Calculated properties

- La3Rb3S3Te2Se (Cm, #8): SevenNet-0 (machine-learned potential) bulk modulus 27 GPa
- Ga3Li4Si3O12Br (P-43n, #218): DFT (r2SCAN) bulk modulus 59 GPa